Task: estimate the r2SCAN meta-GGA result for orthorhombic La$_{12}$Ni$_{5}$Sn in #71.
Answer: EFG tensor eigenvalue V$_{zz}$ for Sn -4.21 ×10²¹ V/m² and asymmetry parameter η of the Sn EFG tensor 0.65

Q: What does r2SCAN meta-GGA give for tetragonal Sr$_{2}$RhIr$_{3}$Ga$_{4}$ in #115?
A: The shear elastic modulus is 40.0 GPa, the Young's modulus E is 108 GPa, the Poisson's ratio is 0.35, the D$_{calc}$ is 9.90 g/cm3, the bulk modulus of elasticity is 120 GPa and the A^U is 0.13.

Task: estimate the HSE06 hybrid DFT result for Tm$_{\mathrm{Zn}}$ in chalcopyrite ZnSiSb$_{2}$ (remark: 4f levels left out).
Answer: donor level (1+/0) above E$_{v}$ 0.87 eV, acceptor ionization energy (0/1−) 0.92 eV and acceptor level (0/1−) below E$_{c}$ 0.26 eV

Task: estimate the r2SCAN meta-GGA result for tetragonal LaNi$_{4}$Zn$_{2}$ in #139.
Answer: EFG tensor eigenvalue V$_{zz}$ for La -13.4 ×10²¹ V/m², asymmetry parameter η of the La EFG tensor 0.00, magnitude of C$_{Q}$(La) 66.9 MHz, highest ν$_{NQR}$(La) 14.3 MHz, EFG tensor eigenvalue V$_{zz}$ for Ni 4.02 ×10²¹ V/m² and asymmetry parameter η of the Ni EFG tensor 0.16

Task: estimate the rev-vdW-DF2 result for rhombohedral Ba$_{2}$CoGa in #160.
Answer: min. optical phonon freq. at Γ (imag. as negative) 37.41 cm⁻¹

Task: estimate the r²SCAN+rVV10 result for monoclinic Ba$_{6}$Se$_{5}$ in #12.
Answer: NN Ba–Se separation 3.22 Å

Q: What does r2SCAN meta-GGA give for orthorhombic Sr$_{2}$La$_{2}$O$_{5}$ in #64?
A: The energy above the hull (EAH) is 60 meV atom⁻¹, the crystal binding energy relative to isolated atoms is 6.16 eV per atom and the D$_{calc}$ is 6.17 g/cm3.

Q: What does r²SCAN+rVV10 give for TiMo2NbC2 in Pm?
A: The mean atomic volume is 13 Å³/atom.

Q: What does r²SCAN+rVV10 with HSE06 band edges give for a Cu$_{3}$Sn(001) [Pmmn]/GeO$_{2}$(101) [P4$_{2}$/mnm] Schottky contact (remark: this method failed a lab check: a barrier's change between two metals on one substrate)?
A: The n-type barrier height is 0.91 eV and the p-type barrier height is 2.84 eV.

Q: What does r2SCAN meta-GGA give for orthorhombic V$_{3}$Co$_{5}$ in #65?
A: The absorption cross section per unit volume of a small sphere in water from 400 to 700 nm is 6.9 μm²/μm³ and the absorption cross section per unit volume of a small sphere in water from 700 to 1350 nm is 2.7 μm²/μm³.

Task: estimate the r²SCAN with HSE06 band edges result for Co on Ca's site in SrCaO2 in I41/amd.
Answer: acceptor ionization energy (0/1−) 3.51 eV, acceptor level (0/1−) below E$_{c}$ 1.50 eV, double acceptor level (1−/2−) above E$_{v}$ 4.96 eV and double acceptor level (1−/2−) below E$_{c}$ 0.05 eV

Task: estimate the r²SCAN with spin–orbit coupling result for tetragonal Cu$_{2}$MoTe$_{4}$ in #121 (remark: The undoped crystal's own electrons and holes change the coefficient by 10 μV/K or more up to 10¹⁹ per cm³ at 600 K and up to 10²⁰ at 900 K, and the second set's often at heavier doping and lower temperature too. Those values hang on the gap, and on giving electrons and holes the same relaxation time. r2SCAN usually makes a gap too narrow. HSE06 gives these bands a gap of 0.71 eV).
Answer: electrical conductivity per relaxation time σ/τ of the undoped material at 300 K 0.00071 ×10¹⁸ per Ω m s, electrical conductivity per relaxation time σ/τ of the undoped material at 600 K 0.13 ×10¹⁸ per Ω m s and electrical conductivity per relaxation time σ/τ of the undoped material at 900 K 0.96 ×10¹⁸ per Ω m s

Task: estimate the r²SCAN+rVV10 result for lanthanum niobium oxide glass (La$_{0.61}$Nb$_{0.39}$O$_{1.89}$) (remark: a learned potential made the glass).
Answer: clamped-ion relative permittivity 4.34 and ε(0) 24.6

Task: estimate the r2SCAN meta-GGA result for zinc tin hafnium oxide glass (Zn$_{0.72}$Sn$_{0.18}$Hf$_{0.1}$O$_{1.28}$) (remark: a learned potential made the glass).
Answer: ε$_{s}$ 13.933

Task: estimate the r²SCAN+U+rVV10 result for tetragonal K$_{3}$Cu$_{2}$Br$_{7}$ in #139.
Answer: plasma frequency 2.33 eV, rms electron group velocity at E$_{F}$ 5.27 ×10⁵ m/s, figure of merit ρ$_{0λ}$ 48.4 ×10⁻¹⁶ Ω m², ħω_p,min 0.37 eV, largest principal value of ω$_{p}$ 2.84 eV and resistivity × MFP along the best axis 32.6 ×10⁻¹⁶ Ω m²

Q: What does r2SCAN meta-GGA give for Ag3Zr2F14 in P-1?
A: The EFG tensor eigenvalue V$_{zz}$ for Zr is -4.21 ×10²¹ V/m², the asymmetry parameter η of the Zr EFG tensor is 0.78, the magnitude of C$_{Q}$(Zr) is 17.9 MHz and the highest ν$_{NQR}$(Zr) is 4.91 MHz.

Task: estimate the r2SCAN meta-GGA result for AuAl in P21/m.
Answer: C11 210 GPa, C12 113 GPa, C13 92.1 GPa, C22 113 GPa, C23 101 GPa and C33 191 GPa

Q: What does r²SCAN+SOC give for trigonal NbMoCdC in #164?
A: The calculated band gap is 0.0 eV.

Task: estimate the PET-OMAD-S (machine-learned potential) result for orthorhombic NbV$_{5}$ in #65 ((001) in-plane biaxial strain of -1%).
Answer: mean atomic volume 14 Å³/atom

Task: estimate the HSE06 hybrid DFT result for rhombohedral Rb$_{2}$LaCu$_{3}$F$_{12}$ in #166.
Answer: calculated band gap 0.0 eV

Task: estimate the r2SCAN meta-GGA result for UOs2 in Fd-3m.
Answer: Os–Os nearest-neighbor distance 2.66 Å and NN U–Os separation 3.12 Å

Task: estimate the r²SCAN+rVV10 with HSE06 band edges result for P on S's site in alpha-SnS in Pnma (in the growth that favours it most).
Answer: defect formation energy at mid-gap 0.30 eV

Task: estimate the r²SCAN+rVV10 result for monoclinic Cs$_{2}$Sc$_{2}$PaS$_{6}$ in #12.
Answer: absolute value of the spin moment μ$_{S}$ at the Pa site (SOC included) 0.78 μ_B and spin contribution to the total magnetic moment with SOC 0.93 μB per formula unit

Q: What does r²SCAN+U give for monoclinic CuNi$_{2}$CrO$_{6}$ in #11?
A: The heat of formation is -1.3 eV per atom.